Cd2S3Sn4Te3 (space group P2/m, #10) by SevenNet-l3i5 (machine-learned potential) → cell volume V 336.1 Å³, number of formula units Z 1, volume per atom 28.01 Å³